[HSE06] Li3HfTa2Ir3Ga2Si [Imm2]: formation energy = -0.82 eV/atom
[r²SCAN+rVV10] Ba8As5Se [I-4]: formation energy = -1.51 eV/atom
[LDA] V3AgCu [I4mm]: formation energy = 0.09 eV/atom
[r2SCAN] AgCuPdO2 [P-1]: formation energy = -0.53 eV/atom
[r2SCAN] K3IF8 [I4/mmm]: formation energy = -2.34 eV/atom
[r2SCAN] Cs2SrMgBr6 [Fm-3m]: formation energy = -2.19 eV/atom
[r2SCAN] Cr4SnGeC2 [P-6m2]: formation energy = 0.00 eV/atom
[r²SCAN+rVV10] Ga2ZrBr6 [P21/c]: formation energy = -1.13 eV/atom